* tetragonal ZrRuPdGa intermetallic [I-4m2, tetragonal]: r2SCAN worst-axis ρ_0λ 95.1 ×10⁻¹⁶ Ω m²
* rhombohedral Hf2VMn3 intermetallic [R-3m, rhombohedral]: r2SCAN worst-axis ρ_0λ 25.4 ×10⁻¹⁶ Ω m², spin polarization of the current 33 %
* orthorhombic YInSi (yttrium indium silicide) [Cmcm, orthorhombic]: r2SCAN worst-axis ρ_0λ 17.8 ×10⁻¹⁶ Ω m²
* tetragonal La2MgNi4Sn3 intermetallic [P-4m2, tetragonal]: r2SCAN worst-axis ρ_0λ 30.1 ×10⁻¹⁶ Ω m²
* orthorhombic W6B4C [Pbam, orthorhombic]: r2SCAN worst-axis ρ_0λ 34.4 ×10⁻¹⁶ Ω m²
* YAgGa2Al2 [P-3m1]: r2SCAN worst-axis ρ_0λ 29.4 ×10⁻¹⁶ Ω m²
* tetragonal MgIr2Ge2 (magnesium iridium germanide) [P4/nmm, tetragonal]: r2SCAN worst-axis ρ_0λ 32.3 ×10⁻¹⁶ Ω m²
* Ir5BeGa4 [P4/mmm]: r2SCAN worst-axis ρ_0λ 27.1 ×10⁻¹⁶ Ω m²
* BaCuAgSb2 [P4/nmm]: r2SCAN+rVV10 worst-axis ρ_0λ 58.3 ×10⁻¹⁶ Ω m²
* tetragonal TaVRu intermetallic [P4/nmm, tetragonal]: r2SCAN worst-axis ρ_0λ 23.3 ×10⁻¹⁶ Ω m², spin polarization of the current -8 %
* hexagonal Ti2RuGa3 intermetallic [P6_3/mmc, hexagonal]: r2SCAN worst-axis ρ_0λ 46.0 ×10⁻¹⁶ Ω m²
* monoclinic Ca2Pt3Ge2 (calcium platinum germanide) [C2/m, monoclinic]: r2SCAN worst-axis ρ_0λ 51.4 ×10⁻¹⁶ Ω m²